Computed values

trigonal Mg4Sb2O9 (P-3c1), V_O, site 6f at 0.29 0 0.25 by HSE06 → double donor level (2+/+) above Ev 2.85 eV, double donor level (2+/+) below Ec 1.98 eV, donor level (+/0) above Ev 3.09 eV, donor level (+/0) below Ec 1.74 eV, acceptor level (0/-) above Ev 4.72 eV, acceptor level (0/-) below Ec 0.10 eV
triclinic LiGeSe2 (P-1), P_Se, site 2i at 0.29 0.78 0.4 by r²SCAN with HSE06 band edges (remark: further charges may be stable) → acceptor level (0/-) above Ev 0.78 eV, acceptor level (0/-) below Ec 1.29 eV
trigonal ScAlTeO6 (P-31c), Ce_Sc by HSE06 → donor level (+/0) above Ev 2.89 eV, donor level (+/0) below Ec 2.40 eV
monoclinic SrZn2(AsO4)2 (P21/c), V_Sr by r²SCAN with HSE06 band edges (remark: further charges may be stable) → transition level (2+/0) above Ev 0.72 eV, transition level (2+/0) below Ec 4.36 eV, double acceptor level (-/2-) above Ev 2.19 eV, double acceptor level (-/2-) below Ec 2.89 eV
2H-SiC, V_Si by r²SCAN with HSE06 band edges → triple acceptor level (2-/3-) above Ev 2.76 eV, triple acceptor level (2-/3-) below Ec 0.40 eV, transition level (3-/4-) above Ev 3.14 eV, transition level (3-/4-) below Ec 0.02 eV
orthorhombic Y3O4Br (Cmcm), V_O, site 4c at 0 0.57 0.25 by DD-RSH-CAM → double donor level (2+/+) above Ev 4.02 eV, double donor level (2+/+) below Ec 3.17 eV, donor level (+/0) above Ev 5.14 eV, donor level (+/0) below Ec 2.05 eV, acceptor level (0/-) above Ev 6.84 eV, acceptor level (0/-) below Ec 0.34 eV
tetragonal In2S3, Mg_In, site 8e at 0 0.25 0.2 by r²SCAN with HSE06 band edges → acceptor level (0/-) above Ev 0.53 eV, acceptor level (0/-) below Ec 1.33 eV
orthorhombic HTeO3 (Pna21), V_O, site 4a at 0.15 0.84 0.22 by DD-RSH-CAM → double donor level (2+/+) above Ev 1.39 eV, double donor level (2+/+) below Ec 3.93 eV, donor level (+/0) above Ev 1.46 eV, donor level (+/0) below Ec 3.86 eV
orthorhombic MgTa2O6 (Pbcn), Ta_Mg by DD-RSH-CAM → triple donor level (3+/2+) above Ev 4.97 eV, triple donor level (3+/2+) below Ec 2.17 eV, double donor level (2+/+) above Ev 5.81 eV, double donor level (2+/+) below Ec 1.33 eV, transition level (+/2-) above Ev 5.92 eV, transition level (+/2-) below Ec 1.22 eV
tetragonal BaMgBiF (P4/nmm), V_Bi by r²SCAN+rVV10 with HSE06 band edges → double donor level (2+/+) above Ev 0.07 eV, double donor level (2+/+) below Ec 1.43 eV, donor level (+/0) above Ev 1.14 eV, donor level (+/0) below Ec 0.36 eV
Ca11Al14O32 (C2), Cl on O's site, site 4c at 0.22 0.3 0.63 by r²SCAN with HSE06 band edges (remark: further charges may be stable) → transition level (+/-) above Ev 4.10 eV, transition level (+/-) below Ec 0.79 eV
HgGa4Sb4Te (R3m), Te on Sb's site, site 3a at 0 0 0.05 by r²SCAN+rVV10 with HSE06 band edges → donor level (+/0) above Ev 0.57 eV, donor level (+/0) below Ec 0.00 eV
polar orthorhombic HfO2 (Pca21), Ta_Hf–H_i center by HSE06 (remark: some electrons of Ta_Hf–H_i(-5) may be the host's own) → transition level (3-/5-) above Ev 5.59 eV, transition level (3-/5-) below Ec 0.50 eV
double perovskite Ba2CaTeO6, V_O by HSE06 (remark: further charges may be stable) → double donor level (2+/+) above Ev 2.22 eV, double donor level (2+/+) below Ec 3.00 eV, donor level (+/0) above Ev 2.32 eV, donor level (+/0) below Ec 2.90 eV
orthorhombic Ba2InSbSe5 (Cmc21), Sn_Sb by HSE06 (remark: By its imaginary polar vibration the perfect crystal would distort at 0 K, and these numbers are for the undistorted form) → transition level (+/-) above Ev 0.68 eV, transition level (+/-) below Ec 0.80 eV
orthorhombic Ba2CaPd3O6 (Fmmm), H_i by HSE06 (remark: further charges may be stable) → donor level (+/0) above Ev 1.75 eV, donor level (+/0) below Ec 1.31 eV